monoclinic Mn2GaN (space group No. 12)
functional: r²SCAN
total magnetic moment per atom: 0.00 Bohr magnetons per atom

tetragonal Cu6TaNbTe8 (space group No. 115)
functional: r²SCAN+rVV10
enthalpy of formation: -0.31 eV/atom

C20H24Cl4N2O4Pd (space group P-1)
functional: r²SCAN+rVV10
H–O nearest-neighbor distance: 0.98 Å
N–H nearest-neighbor distance: 1.03 Å
H–C nearest-neighbor distance: 1.08 Å
C–O nearest-neighbor distance: 1.33 Å
N–C nearest-neighbor distance: 1.33 Å
d_NN(C–C): 1.37 Å

tetragonal Ni2InAl (space group No. 123)
functional: r²SCAN
volume-normalized absorption cross section of a small nanosphere in water (400–700 nm): 18 μm²/μm³
volume-normalized absorption cross section of a small nanosphere in water (700–1350 nm): 10 μm²/μm³

orthorhombic Ba2CuO3 (space group No. 71)
functional: r²SCAN+U
theoretical Kane parameter E_p for the transition across the lowest direct bandgap: 1.08 eV
theoretical blueshift of the optical absorption onset from the electronic band gap: 0.08 eV
Δn(589 nm): 1.468
n(589 nm): 1.73

Zr3Rh4 (space group R-3)
functional: r²SCAN
SC transition temperature (mu star = 0.10): 4.0 K
SC transition temperature (mu star = 0.16): 2.3 K

tetragonal Y3Pd7Ge2 (space group No. 139)
functional: r²SCAN
volume-normalized absorption cross section of a small nanosphere in water (400–700 nm): 16 μm²/μm³
volume-normalized absorption cross section of a small nanosphere in water (700–1350 nm): 5.4 μm²/μm³

triclinic Ag2ZnGeTe2Se2 (space group No. 1)
functional: HSE
theoretical smallest direct gap: 1.059 eV

tetragonal Cu2ZnGeTe4 (space group No. 82), Ge vacancy, at the chemical potential limit most favorable to the defect
functional: r²SCAN+rVV10 with HSE06 band edges
remark: further charges may be stable
formation energy for E_F in the middle of the band gap: 1.78 eV

monoclinic Na2MnSiO4 (space group No. 7)
functional: r²SCAN+U
constant-volume specific heat (Cv, 298 K): 0.770 J g⁻¹ K⁻¹

rhombohedral Cd2HgSe3 (space group No. 146), neutral Cd vacancy (site 2 of 2), 24-atom host supercell
functional: r²SCAN+D3(BJ)
remark: doubtful: the moment doesn't fit the electron count, so bands are partly filled on this k-mesh
theoretical max. energy gap near E_F: 0.509 eV
theoretical energy separation between the highest filled and lowest empty states: 0.000 eV

high-temperature Tl3PbBr5
functional: r²SCAN+rVV10
electron eff. mass (ab plane): 1.6 mₑ
electron m* (∥ c): 0.48 mₑ

HfZrO4 (space group No. 115)
functional: r²SCAN shifted to the HSE06 gap
n_o(589 nm): 2.20
refractive index n in the crystallographic c direction at λ = 589 nm: 2.10

hexagonal Ga(IO3)3 (space group No. 173)
functional: HSE
ε_∞: 3.63
refractive index: 1.90
Δn: 0.105
reflectivity below the band gap: 0.097
electronic polarisability: 21.4 Å³ per formula unit

EuCrF5 (space group P21/c)
functional: r²SCAN+U
magnetic polarization J: 1.09 T
spin polarization of the density of states at the Fermi level: 100 %

tetragonal NpOI (space group No. 129)
functional: r²SCAN+rVV10
hole effective mass in the ab plane: 6.2 mₑ